Simulation summary

| formula | symmetry | method | electron effective mass m_n* (density of states) [m_0] | effective density of states in the conduction band at 300 K [cm⁻³] | spacing of the two lowest conduction bands in the spin channel of the CBM [eV] | hole effective mass m_h* [m_0] | density of states effective mass of holes [m_0] | effective density of states in the valence band at 300 K [cm⁻³] |
|---|---|---|---|---|---|---|---|---|
| Mn2FeSbO6 | P21/c, no. 14 | r²SCAN+U | 2.8 | 1.1e+20 | 0.06 | 11 | 7.4 | 5e+20 |